With DFT-HSE06, we obtain for Pd2Pt2NiCu3 in P4mm, No. 99 (1:1 superlattice) a magnetic moment of 0.20 μ_B/atom.
Calculations on Sc3RhCo2 in I4/mmm (at 1.5 GPa) with DFT-r2SCAN yield a magnetic moment of 0.12 μ_B/atom.
With r²SCAN+SOC, we obtain for H4NiO2F2 in C2/m, No. 12 a magnetic moment of 0.22 μ_B/atom.
Calculations on LaSnTaO6 in Pna2_1, No. 33 with r²SCAN+rVV10 yield a magnetic moment of 0.00 μ_B/atom.
With DFT-r2SCAN, we obtain for NbMnCo4 in F-43m, No. 216 a magnetic moment of 1.55 μ_B/atom.
Calculations on Li4FeNbSi2O9(O2) in Pm, No. 6 with DFT-r2SCAN yield a magnetic moment of 0.00 μ_B/atom.
Calculations on RbAg2OsBr8 in P-1 with r²SCAN+rVV10 yield a magnetic moment of 0.00 μ_B/atom.
With DFT-r2SCAN, we obtain for TaNi5Cu2 in I4/mmm, No. 139 a magnetic moment of 0.00 μ_B/atom.
Calculations on MgHf3Zn2Al18 in Pmmm, No. 47 with DFT-r2SCAN yield a magnetic moment of 0.00 μ_B/atom.
With DFT-r2SCAN, we obtain for ScCo2Al in P4/mmm, No. 123 a magnetic moment of 0.00 μ_B/atom.
With r²SCAN+U, we obtain for double perovskite barium manganese tungstate in Fm-3m, No. 225 a magnetic moment of 0.00 μ_B/atom.
Calculations on Fe3O2(BO3) in P2/m with r²SCAN+U yield a magnetic moment of 0.00 μ_B/atom.
Calculations on ReTc3 in P6_3/mmc, No. 194 with DFT-r2SCAN yield a magnetic moment of 0.00 μ_B/atom.
Calculations on In7Se2S6 in Fm-3m with DFT-r2SCAN yield a magnetic moment of 0.00 μ_B/atom.
With DFT-r2SCAN, we obtain for RbPbNb3WO12 in R3m, No. 160 a magnetic moment of 0.00 μ_B/atom.
Calculations on RbCeGaSe4 in P2_1/m, No. 11 with r²SCAN+rVV10 yield a magnetic moment of 0.00 μ_B/atom.